Simulation summary

With HSE06, we obtain for Al₇Cu [No. 123] (remark: doubtful) a near-Fermi-level density of states (DOS, window half-width ≈ 0.4 eV) of 0.293 states/eV per atom.
Calculations on ordered YPdCd₀.₅Hg₀.₅Ge₂ [No. 21] with LAK yield a near-Fermi-level density of states (DOS, window half-width ≈ 0.4 eV) of 0.230 states/eV per atom.
Calculations on gallium on the germanium site (site 2 of 9) in ordered Sn₀.₁₂₅Ge₀.₅₆₂₅Si₀.₃₁₂₅ [No. 8] (1 in 27) with PBEsol yield a near-Fermi-level density of states (DOS, window half-width ≈ 0.4 eV) of 0.093 states/eV per atom.
Calculations on orthorhombic VCaO₃ with OFR2 yield a near-Fermi-level density of states (DOS, window half-width ≈ 0.4 eV) of 0.403 states/eV per atom.
Calculations on ordered Hf₀.₆Ti₀.₄SSe [No. 8] with rVV10 yield a near-Fermi-level density of states (DOS, window half-width ≈ 0.4 eV) of 0.258 states/eV per atom.
Calculations on ordered InP₀.₂₅As₀.₇₅ [No. 12] with AM05 yield a near-Fermi-level density of states (DOS, window half-width ≈ 0.4 eV) of 0.498 states/eV per atom.
With MS2, we obtain for Co₃Y₂Ge [No. 166] a near-Fermi-level density of states (DOS, window half-width ≈ 0.4 eV) of 0.971 states/eV per atom.
With PBEsol, we obtain for Cr5B3 [I4/mcm] (+1.12% shear strain between [001] and [100]) a near-Fermi-level density of states (DOS, window half-width ≈ 0.4 eV) of 0.797 states/eV per atom, a ΔE vs. the undeformed cell of 0.791 meV per atom and a shear stress of 2.518 GPa.
Calculations on Ca7Be [P-6m2] with PBEsol yield a near-Fermi-level density of states (DOS, window half-width ≈ 0.4 eV) of 1.200 states/eV per atom and a maximum phonon frequency at Γ (simulation cell) of 192.6 cm^-1.
With LDA, we obtain for NbW [P4/nmm] a near-Fermi-level density of states (DOS, window half-width ≈ 0.4 eV) of 0.671 states/eV per atom.
With PBEsol, we obtain for Ti₃C₂Ge [No. 194] a near-Fermi-level density of states (DOS, window half-width ≈ 0.4 eV) of 0.309 states/eV per atom.
Calculations on Al₈Mn₄Y [No. 139] with r2SCAN yield a near-Fermi-level density of states (DOS, window half-width ≈ 0.4 eV) of 0.581 states/eV per atom.
Calculations on In₂GaFe₅ [No. 123] (at 15 GPa) with r2SCAN yield a near-Fermi-level density of states (DOS, window half-width ≈ 0.4 eV) of 0.647 states/eV per atom, a spin polarization around the Fermi energy of -48.67 % and a maximum local spin moment of 2.872 μ_B.
Calculations on hafnium on the uranium site in ZnNi₄U [No. 216] (1 in 4) with PBEsol+SOC yield a near-Fermi-level density of states (DOS, window half-width ≈ 0.4 eV) of 1.056 states/eV per atom.
With mBEEF, we obtain for ScIr3B2 [P6/mmm] a near-Fermi-level density of states (DOS, window half-width ≈ 0.4 eV) of 0.335 states/eV per atom.
Calculations on Al substituting for Ni (site 2 of 5) in Mn2CoPtNi8 [P2/m] (12.5% Al) with HISS (remark: doubtful: the cell isn't fully relaxed) yield a near-Fermi-level density of states (DOS, window half-width ≈ 0.4 eV) of 0.279 states/eV per atom, a spin polarization around the Fermi energy of -22.26 %, a total magnetization of the cell of 16.81 μ_B and a maximum local spin moment of 4.279 μ_B.